First-principles data

compound & functional & remark & formation energy [eV/atom] \\
\hline
amorphous Si90Ta10 oxide & r²SCAN & a learned potential made the glass & -2.919 \\